When Cs2 Fe1 H6 Mg1 in P-3m1 is calculated with GGA-PBEsol, the unit cell volume (Z = 1) is 159.2 Å³.